DFT results

With r2SCAN, we obtain for β-CaB₄O₇ a temperature coefficient of the conduction band edge at 300 K (fixed lattice) of -0.25 meV/K, a CBM ZPR (fixed lattice) of -324 meV and a CBM renormalization at 300 K without thermal expansion of -365 meV.

Calculations on monoclinic Y2O3 in C2/m with r2SCAN yield a temperature derivative of the valence band maximum energy at 300 K without thermal expansion of 0.36 meV/K, a VBM ZPR (fixed lattice) of 283 meV and a VB edge energy shift ΔEv at 300 K excluding lattice expansion of 335 meV.

With r2SCAN, we obtain for cubic SrF2 in Fm-3m a temperature coefficient of the conduction band edge at 300 K (fixed lattice) of -0.47 meV/K, a CBM ZPR (fixed lattice) of -217 meV and a CBM renormalization at 300 K without thermal expansion of -292 meV.